Compound & Space group & Method & DOS at E_F [per eV per atom] \\
\hline
MnPt6Zn5 & No. 65 & r²SCAN & 0.24 \\
Ca3Ir2Sn4 & No. 12 & r²SCAN & 0.40 \\
LaCuAl5 & P4/mmm & r²SCAN & 0.32 \\
Sc4RhAl3 & No. 123 & r²SCAN & 0.43 \\
Ba2NiCuSb2 & No. 187 & r²SCAN+rVV10 & 0.50 \\
YCu2Sn2 & P4/nmm & r²SCAN & 0.30 \\
WNi6Au & P4/mmm & r²SCAN & 0.38 \\
FeNi & No. 62 & r²SCAN & 0.74 \\